First-principles data

Calculations on Sr2LaIn2Sb4 (#12) with r2SCAN+rVV10 yield a 4d-projected local density of states at the Fermi level per eV per strontium atom of 0.40, a 5d-projected local density of states at the Fermi level per eV per lanthanum atom of 0.98, a 4f-projected local density of states at the Fermi level per eV per lanthanum atom of 0.11, a 5s-projected local density of states at the Fermi level per eV per indium atom of 0.30, a 5p-projected local density of states at the Fermi level per eV per indium atom of 0.20 and a 5s-projected local density of states at the Fermi level per eV per antimony atom of 0.014. With r2SCAN, we obtain for AcCoGeH (#129) a 6d-projected local density of states at the Fermi level per eV per actinium atom of 0.51, a 5f-projected local density of states at the Fermi level per eV per actinium atom of 0.088, a 3d-projected local density of states at the Fermi level per eV per cobalt atom of 0.66, a 4s-projected local density of states at the Fermi level per eV per germanium atom of 0.012, a 4p-projected local density of states at the Fermi level per eV per germanium atom of 0.24 and a 1s-projected local density of states at the Fermi level per eV per hydrogen atom of 0.017.